- C20H26N4 (P-1): r2SCAN+rVV10 unit-cell volume 417.5 Å³, number of atoms in the cell 50
- Ti3Ni2Al11 (I4/mmm): r²SCAN unit-cell volume (32 atoms) 469.4 Å³
- LiAgSe (P63/mmc): BEEF-vdW unit-cell volume (Z = 2) 121.9 Å³
- TiCoCu2 (P4mm): LDA unit-cell volume 46.93 Å³, number of formula units Z 1
- needle-like SrHfSe3 (Pnma): GGA-PBE unit-cell volume (20 atoms) 524.6 Å³
- Hf4Zr4SiCN6 (P2/m): GGA-PBE unit-cell volume (Z = 1) 206.5 Å³
- Sn2(PO4)Cl (Ama2): r²SCAN unit-cell volume (Z = 4) 571.8 Å³, volume per atom 17.87 Å³
- Ta2HfSi2C5 (P3m1): rVV10 unit-cell volume (10 atoms) 133.5 Å³